Simulation summary

Q: What does MACE-MPA-0 (machine-learned potential) give for SnPb3Se3Te [R3m]?
A: The C11 is 41.05 GPa, the C12 is 38.82 GPa, the C13 is 6.01 GPa, the C33 is 25.57 GPa and the C44 is 10.41 GPa.

Task: estimate the B3LYP result for MgIn2S4 [Imma, #74] (remark: in the model cell's axes, which needn't be the real crystal's).
Answer: C11 120 GPa, C12 30.4 GPa, C13 57.0 GPa, C33 90.2 GPa, C44 41.5 GPa and C66 16.3 GPa

Q: What does DFT-PBEsol give for Y2IrSi2 [P4/mbm] (remark: doubtful: the cell is unstable against strain in DFT)?
A: The C11 is -222.1 GPa, the C12 is 554.6 GPa, the C13 is 82.42 GPa, the C33 is 222.0 GPa and the C44 is 89.53 GPa.

Task: estimate the PET-OMAD-S (machine-learned potential) result for TiGe [P4/mmm, #123] (remark: doubtful: the cell is unstable against strain in DFT).
Answer: C11 195.6 GPa, C12 37.78 GPa, C13 122.9 GPa, C33 177.9 GPa and C44 58.31 GPa

Q: What does PET-MAD-S 1.6 (machine-learned potential) give for LiLaS2 [R3m, #160] (remark: doubtful: the cell is unstable against strain in DFT)?
A: The C11 is 77.35 GPa, the C12 is 21.89 GPa, the C13 is 3.91 GPa, the C33 is 64.06 GPa and the C44 is -51.44 GPa.

Q: What does RPBE give for Re3B [Cmcm, #63] (remark: from a calculation that gave no moduli)?
A: The C11 is 568 GPa, the C12 is 254 GPa, the C13 is 250 GPa, the C33 is 526 GPa, the C44 is -46.2 GPa and the C66 is 225 GPa.

Task: estimate the MEAM (force field) result for Ni3Co4 [I4/mmm].
Answer: C11 101.5 GPa, C12 264.9 GPa, C13 175.3 GPa, C33 263.4 GPa and C44 107.3 GPa

Q: What does DFT-PBEsol give for LiNa2BN2 [I4/mmm] (remark: doubtful: the cell is unstable against strain in DFT)?
A: The C11 is 81.54 GPa, the C12 is 15.38 GPa, the C13 is 38.12 GPa, the C33 is 163.0 GPa and the C44 is -135.1 GPa.

Q: What does MACE-MPA-0 (machine-learned potential) give for Pb5Au2O8 [I4/mmm]?
A: The C11 is 94.72 GPa, the C12 is 111.8 GPa, the C13 is 39.72 GPa, the C33 is 128.7 GPa and the C44 is 18.94 GPa.

Q: What does DFT-PBEsol give for Mo2CuAl [P4/mmm, #123] (remark: doubtful: the cell is unstable against strain in DFT)?
A: The C11 is 230.3 GPa, the C12 is 277.2 GPa, the C13 is 131.8 GPa, the C33 is 305.9 GPa and the C44 is 115.2 GPa.

Q: What does MACE-MPA-0 (machine-learned potential) give for TaPt [Pm-3m] (remark: doubtful: the cell is unstable against strain in DFT)?
A: The C11 is 127.8 GPa, the C12 is 240.1 GPa and the C44 is 61.22 GPa.

Q: What does SevenNet-l3i5 (machine-learned potential) give for RbLaIn2Cl6 [R3, #146]?
A: The C11 is 7.79 GPa, the C12 is 8.31 GPa, the C13 is 1.69 GPa, the C33 is 4.11 GPa and the C44 is 3.23 GPa.